DFT results

1. cubic Li-Hf-Rh-Pb compound LiHfRhPb [No. 216]: DFT-r2SCAN cell volume (16 atoms) 273.7 Å³, volume per atom 17.10 Å³
2. monoclinic calcium pyrovanadate [No. 12]: DFT (LDA) cell volume (Z = 2) 310.4 Å³